Calculations on IrPtMg2O8 in Cmmm with r2SCAN meta-GGA yield a distance to the convex hull of 93 meV per atom, an energy of cohesion of 4.58 eV/atom, a DOS at the Fermi level of 0.35 per eV per atom, a Sommerfeld parameter γ from the bare DOS at E_F of 10.0 mJ/(mol K²), a mass density of 7.16 g/cm^3 and a formation energy with SOC of -1.355 eV/atom.
Calculations on AlCu6Sr in Immm with r2SCAN meta-GGA yield a distance to the convex hull of 68 meV per atom, an energy of cohesion of 3.66 eV/atom, a DOS at the Fermi level of 0.37 per eV per atom, a Sommerfeld parameter γ from the bare DOS at E_F of 7.04 mJ/(mol K²) and a mass density of 6.31 g/cm^3.
Calculations on Pt3MnTi2 in P4/mmm with r2SCAN meta-GGA yield a distance to the convex hull of 9 meV per atom, an energy of cohesion of 5.85 eV/atom, a DOS at the Fermi level of 0.42 per eV per atom, a Sommerfeld parameter γ from the bare DOS at E_F of 5.94 mJ/(mol K²), a mass density of 13.43 g/cm^3 and a formation energy with SOC of -0.902 eV/atom.
With PBEsol+DMFT, we obtain for Zn3Rh2La in P6/mmm a γ_el of 7.812 mJ/(mol K²).
Calculations on paratellurite (TeO2) with r2SCAN meta-GGA yield a vibrational entropy S_vib at T = 50 K of 6.9 J/(mol K), a vibrational entropy S_vib at T = 100 K of 21.3 J/(mol K), a vibrational entropy S_vib at T = 200 K of 48.6 J/(mol K), a vibrational entropy S_vib at T = 298 K of 70.5 J/(mol K), a vibrational entropy S_vib at T = 600 K of 116.4 J/(mol K) and a vibrational entropy S_vib at T = 1000 K of 153.0 J/(mol K). When TeO2 (P41212) is measured, the standard entropy is 16.99 cal/(mol K) (298 K).
With r2SCAN meta-GGA, we obtain for ZnPd5Se in P4/mmm an isochoric heat capacity C_V at T = 50 K of 63.7 J/(mol K), an isochoric heat capacity C_V at T = 100 K of 126.0 J/(mol K), an isochoric heat capacity C_V at T = 200 K of 159.6 J/(mol K), an isochoric heat capacity C_V at T = 298 K of 167.3 J/(mol K), an isochoric heat capacity C_V at T = 600 K of 172.9 J/(mol K) and an isochoric heat capacity C_V at T = 1000 K of 174.3 J/(mol K).
With r2SCAN meta-GGA, we obtain for CaYIrGa in Amm2 a distance to the convex hull of 70 meV per atom, an energy of cohesion of 4.71 eV/atom, a DOS at the Fermi level of 0.64 per eV per atom, a Sommerfeld parameter γ from the bare DOS at E_F of 6.00 mJ/(mol K²), a mass density of 6.99 g/cm^3 and a formation energy with SOC of -0.659 eV/atom.
With r2SCAN meta-GGA, we obtain for VNiPd in Imm2 a distance to the convex hull of 54 meV per atom, an energy of cohesion of 4.69 eV/atom, a DOS at the Fermi level of 0.64 per eV per atom, a Sommerfeld parameter γ from the bare DOS at E_F of 4.50 mJ/(mol K²) and a mass density of 9.37 g/cm^3.
Calculations on ZnY2S4 in Pnma with r2SCAN meta-GGA yield an isochoric heat capacity C_V at T = 50 K of 42.0 J/(mol K), an isochoric heat capacity C_V at T = 100 K of 96.6 J/(mol K), an isochoric heat capacity C_V at T = 200 K of 145.6 J/(mol K), an isochoric heat capacity C_V at T = 298 K of 160.3 J/(mol K), an isochoric heat capacity C_V at T = 600 K of 170.8 J/(mol K) and an isochoric heat capacity C_V at T = 1000 K of 172.9 J/(mol K).
With PBEsol+DMFT at 600 K with a fixed double counting, we obtain for gamma-Zn11Co2 a magnetic-ion contribution to the states at the poorer edge of the DMFT gap (0 if there is no gap or a wide band sets it) of 0.00 % and an electronic heat capacity coefficient by DMFT of 17.0 mJ/(mol K²).
Calculations on Ni2In-type YbH2 with r2SCAN meta-GGA yield a distance to the convex hull of 58 meV per atom, an energy of cohesion of 2.89 eV/atom, a DOS at the Fermi level of 0.13 per eV per atom, a Sommerfeld parameter γ from the bare DOS at E_F of 0.93 mJ/(mol K²), a mass density of 9.28 g/cm^3 and a formation energy with SOC of -0.646 eV/atom. Measurements on YbH2 (Pnma) find a formation enthalpy of -42.1 kcal/mol (298 K). Measurements on YbH2 (α) find a density of 8.09 g/cm³ (X-ray).
Calculations on Ti3NbIn in Cmcm with r2SCAN meta-GGA yield a distance to the convex hull of 57 meV per atom, an energy of cohesion of 4.68 eV/atom, a DOS at the Fermi level of 0.90 per eV per atom, a Sommerfeld parameter γ from the bare DOS at E_F of 10.60 mJ/(mol K²) and a mass density of 6.35 g/cm^3.
Calculations on AgLaBaTe2S in Cmcm with r2SCAN+rVV10 yield a vibrational entropy S_vib at T = 50 K of 46.2 J/(mol K), a vibrational entropy S_vib at T = 100 K of 114.6 J/(mol K), a vibrational entropy S_vib at T = 200 K of 206.4 J/(mol K), a vibrational entropy S_vib at T = 298 K of 263.4 J/(mol K), a vibrational entropy S_vib at T = 600 K of 366.6 J/(mol K) and a vibrational entropy S_vib at T = 1000 K of 442.8 J/(mol K).
With r2SCAN meta-GGA, we obtain for rock-salt ScP in Fm-3m a distance to the convex hull of 0.0 meV per atom, an energy of cohesion of 5.40 eV/atom, a DOS at the Fermi level of 0.10 per eV per atom, a Sommerfeld parameter γ from the bare DOS at E_F of 0.48 mJ/(mol K²) and a mass density of 3.35 g/cm^3. As measured, ScP (Fm-3m) has a cohesive energy of 1062 kJ/mol (heats of formation) and a density of 3.28 g/cm³ (X-ray).
Calculations on AlRhMo2 in P4/mmm with PBEsol+DMFT yield a γ_el of 6.480 mJ/(mol K²).
With r2SCAN meta-GGA, we obtain for ZnPd2Ba2 in C2/c a distance to the convex hull of 31 meV per atom, an energy of cohesion of 3.28 eV/atom, a DOS at the Fermi level of 0.61 per eV per atom, a Sommerfeld parameter γ from the bare DOS at E_F of 7.15 mJ/(mol K²) and a mass density of 6.95 g/cm^3.
Calculations on Fe3B in I-42m (ε_biax = +1.5% in the (001) plane) with PBEsol+DMFT yield a γ_el of 48.40 mJ/(mol K²).
With PBEsol+DMFT, we obtain for CoN in F-43m (at 3 GPa) a γ_el of 4.978 mJ/(mol K²).
Calculations on MgNiCo2C in P4/mmm with PBEsol+DMFT yield a γ_el of 14.615 mJ/(mol K²).
Calculations on Hf2IrB2 in P4/mbm with r2SCAN meta-GGA yield a distance to the convex hull of 74 meV per atom, an energy of cohesion of 7.43 eV/atom, a DOS at the Fermi level of 0.34 per eV per atom, a Sommerfeld parameter γ from the bare DOS at E_F of 4.05 mJ/(mol K²), a mass density of 14.77 g/cm^3 and a formation energy with SOC of -0.996 eV/atom.
Calculations on V6FeSn in Pm-3 with r2SCAN meta-GGA yield a distance to the convex hull of 86 meV per atom, an energy of cohesion of 4.52 eV/atom, a DOS at the Fermi level of 0.94 per eV per atom, a Sommerfeld parameter γ from the bare DOS at E_F of 17.84 mJ/(mol K²), a mass density of 7.17 g/cm^3 and a formation energy with SOC of -0.031 eV/atom.
Calculations on Pu2KCl6 in P-31m with r2SCAN+rVV10 yield a distance to the convex hull of 60 meV per atom, an energy of cohesion of 4.20 eV/atom, a DOS at the Fermi level of 0.61 per eV per atom, a Sommerfeld parameter γ from the bare DOS at E_F of 12.87 mJ/(mol K²), a mass density of 4.23 g/cm^3 and a formation energy with SOC of -2.348 eV/atom.
Calculations on Ti3Gd2Ge4 in Pnma with r2SCAN meta-GGA yield a distance to the convex hull of 0.0 meV per atom, an energy of cohesion of 5.03 eV/atom, a DOS at the Fermi level of 0.50 per eV per atom, a Sommerfeld parameter γ from the bare DOS at E_F of 10.53 mJ/(mol K²) and a mass density of 7.25 g/cm^3.
Calculations on amorphous In71Ga19Si10 oxide with r2SCAN+rVV10 (remark: a learned potential made the glass) yield a lattice vibrational entropy at 300 K of 2.51 k_B per atom and a zero-point energy per atom of 67.1 meV per atom.